First-principles data

Within HSE06 + spin-orbit coupling, Bi<sub>2</sub>Sr<sub>4</sub>O [I4mm] is found to have a undoped Seebeck coefficient with scattering by density of states (600 K) of -244 μV/K and a undoped Seebeck coefficient with scattering by density of states (900 K) of -182 μV/K.